{"compound": "Ca2Ir3Ge4", "space_group": "No. 64", "method": "DFT (r2SCAN)", "color coordinate L*": 75, "CIE a*": -2, "CIELAB b*": 5, "chroma (C*ab)": 5}
{"compound": "La3GaN", "space_group": "Imma", "method": "r²SCAN+rVV10", "color coordinate L*": 78, "CIE a*": 4, "CIELAB b*": 2, "chroma (C*ab)": 4}
{"compound": "Zr4NiSi4", "space_group": "C2/m", "method": "DFT (r2SCAN)", "color coordinate L*": 75, "CIE a*": 0.00, "CIELAB b*": 2, "chroma (C*ab)": 2}
{"compound": "Sn5Se4S", "space_group": "I4/mmm", "method": "r²SCAN+rVV10", "color coordinate L*": 83, "CIE a*": 0.00, "CIELAB b*": -4, "chroma (C*ab)": 4}
{"compound": "Hf4AlC2S", "space_group": "No. 187", "method": "DFT (r2SCAN)", "color coordinate L*": 73, "CIE a*": 4, "CIELAB b*": 4, "chroma (C*ab)": 6}
{"compound": "Sc2MgRh2", "space_group": "No. 71", "method": "DFT (r2SCAN)", "color coordinate L*": 76, "CIE a*": 1, "CIELAB b*": 1, "chroma (C*ab)": 2}
{"compound": "PuRuAsH2", "space_group": "No. 63", "method": "DFT (r2SCAN)", "color coordinate L*": 73, "CIE a*": -1, "CIELAB b*": 7, "chroma (C*ab)": 7}
{"compound": "Sr2Au2Bi", "space_group": "No. 71", "method": "r²SCAN+rVV10", "color coordinate L*": 79, "CIE a*": -5, "CIELAB b*": 2, "chroma (C*ab)": 6}